Ti2Nb2CN (space group P3m1, no. 156)
functional: DFT (r2SCAN)
heat of formation: -0.96 eV atom⁻¹

NbRuAl (space group Cmcm, no. 63)
functional: r²SCAN+SOC
heat of formation: -0.46 eV atom⁻¹

K2ZrV2O8 (space group P-3m1), no spin
functional: r²SCAN+U
heat of formation: -2.72 eV atom⁻¹

NiPdF4 (space group P-1, no. 2)
functional: r²SCAN+U
heat of formation: -1.78 eV atom⁻¹

Y3Ag2Ga (space group P-3m1, no. 164)
functional: DFT (r2SCAN)
heat of formation: -0.45 eV atom⁻¹

Be2GeS4 (space group I-4, no. 82)
functional: hybrid DFT (HSE06)
heat of formation: -0.80 eV atom⁻¹

RbCsZn2P2 (space group P-3m1, no. 164)
functional: hybrid DFT (HSE06)
heat of formation: -0.47 eV atom⁻¹

Cu3P2 (space group P-4m2)
functional: DFT-PBEsol
heat of formation: 0.03 eV atom⁻¹

Mg2ZnSn3O6 (space group Cm, no. 8)
functional: hybrid DFT (HSE06)
heat of formation: -1.72 eV atom⁻¹

Y4AuAl12 (space group Im-3m, no. 229)
functional: DFT (r2SCAN)
heat of formation: -0.50 eV atom⁻¹

Fe7Al27N34 (space group C222, no. 21)
functional: DFT (r2SCAN)
heat of formation: -1.29 eV atom⁻¹

Sn4S3Te (space group C2/m, no. 12)
functional: PET-OMAD-S (machine-learned potential)
heat of formation: -0.40 eV atom⁻¹